| compound | symmetry | method | result |
|---|---|---|---|
| hexalithium disilicate | P-42_1m | r²SCAN+rVV10 | cell volume 283.2 Å³; number of atoms in the cell 30; volume per atom 9.440 Å³ |
| Ru2Co2CuAl5 | P4/mmm | DFT-PBEsol | volume of the conventional unit cell 124.2 Å³; number of formula units Z 1; volume per atom 12.42 Å³ |